{"compound": "C8H18N12", "space_group": "P-1", "method": "r2SCAN+rVV10", "volume of the conventional unit cell (76 atoms) [Å³]": 636.9}
{"compound": "Sr-Hg-Cd-In compound Sr2Hg4CdIn", "space_group": "R-3m", "method": "PBEsol", "volume of the conventional unit cell (hexagonal axes) [Å³]": 607.5, "number of formula units Z": 3}
{"compound": "Ce-Ir compound CeIr", "space_group": "P6_3/mmc", "method": "HSE06", "volume of the conventional unit cell [Å³]": 89.95, "number of atoms in the cell": 4}
{"compound": "indium aluminum nitride In2AlN3", "space_group": "P3m1", "method": "PBE", "volume of the conventional unit cell (Z = 1) [Å³]": 84.88}
{"compound": "Zn3CdSe4", "space_group": "Amm2", "method": "Stillinger-Weber (force field)", "volume of the conventional unit cell [Å³]": 422.2, "number of atoms in the cell": 16}
{"compound": "fluorite-type PtAl2", "space_group": "Fm-3m", "method": "OFR2", "volume of the conventional unit cell (Z = 4) [Å³]": 204.2}
{"compound": "BaGe3SiSr3", "space_group": "Pmm2", "method": "PBEsol", "volume of the conventional unit cell [Å³]": 228.4, "number of formula units Z": 1}
{"compound": "ordered Ag2PbSTe1.5Se0.5", "space_group": "P1", "method": "r2SCAN", "volume of the conventional unit cell [Å³]": 364.8, "number of atoms in the cell": 12, "volume per atom [Å³]": 30.40}
{"compound": "Hf-Fe-Cu compound Hf2FeCu", "space_group": "Fm-3m", "method": "r2SCAN", "volume of the conventional unit cell (Z = 4) [Å³]": 259.9}
{"compound": "BaGa3O5Sb", "space_group": "P1", "method": "r2SCAN", "volume of the conventional unit cell [Å³]": 1330, "number of formula units Z": 8, "volume per atom [Å³]": 16.63}
{"compound": "cadmium tin magnesium oxide CdSnMgO3", "space_group": "Pmm2", "method": "LDA", "volume of the conventional unit cell [Å³]": 199.8, "number of formula units Z": 2}
{"compound": "RuCoSi", "space_group": "F-43m", "method": "PET-OMat-S (machine-learned potential)", "volume of the conventional unit cell (12 atoms) [Å³]": 166.1}
{"compound": "CdS4TeZn4", "space_group": "R3m", "method": "Stillinger-Weber (force field)", "volume of the conventional unit cell (hexagonal axes) [Å³]": 678.9, "number of formula units Z": 3}
{"compound": "SiTe2O8", "space_group": "P21", "method": "HSE06", "volume of the conventional unit cell (Z = 2) [Å³]": 241.8}
{"compound": "La3Zn2Ga", "space_group": "P4/mmm", "method": "HSE06", "volume of the conventional unit cell [Å³]": 162.1, "number of atoms in the cell": 6, "volume per atom [Å³]": 27.02}
{"compound": "silver zirconium oxide Ag9Zr3O16", "space_group": "P-4", "method": "r2SCAN", "volume of the conventional unit cell (Z = 1) [Å³]": 335.7}